DFT results

## CdGa4Sb4S (space group #160), 600 K
r²SCAN+rVV10 results
median mean free path of heat-carrying phonons: 62 nm
median heat-carrier speed: 2.1 km s⁻¹
median relaxation time τ of the heat carriers: 32 ps

## Ag3NbS4 (space group #215), 300 K
r²SCAN+rVV10 results
median mean free path of heat-carrying phonons: 72 nm
median heat-carrier speed: 1.5 km s⁻¹
median relaxation time τ of the heat carriers: 37 ps

## CsGa3 (space group #119), 600 K
r2SCAN meta-GGA results
median mean free path of heat-carrying phonons: 14 nm
median heat-carrier speed: 2.0 km s⁻¹
median relaxation time τ of the heat carriers: 6.3 ps

## Cr2O(PO4) (space group #15), 300 K
r²SCAN+U results
median mean free path of heat-carrying phonons: 16 nm
median heat-carrier speed: 3.6 km s⁻¹
median relaxation time τ of the heat carriers: 4.4 ps

## BaYSi4N7 (space group #186), 300 K
r2SCAN meta-GGA results
median mean free path of heat-carrying phonons: 120 nm
median heat-carrier speed: 4.2 km s⁻¹
median relaxation time τ of the heat carriers: 24 ps

## Na2CuF4 (space group #14), 300 K
r2SCAN meta-GGA results
median mean free path of heat-carrying phonons: 6.4 nm
median heat-carrier speed: 2.5 km s⁻¹
median relaxation time τ of the heat carriers: 2.3 ps

## orthorhombic Sr2ScGaO5, 300 K
r2SCAN meta-GGA results
median mean free path of heat-carrying phonons: 31 nm
median heat-carrier speed: 3.0 km s⁻¹
median relaxation time τ of the heat carriers: 8.1 ps

## La2Cu2O5 (space group #84), 300 K
r2SCAN meta-GGA results
median mean free path of heat-carrying phonons: 59 nm
median heat-carrier speed: 3.3 km s⁻¹
median relaxation time τ of the heat carriers: 16 ps